Calculated properties

Task: estimate the HSE06 result for NaMgS2O8 (space group P-3m1).
Answer: calculated energy band gap 0.0 eV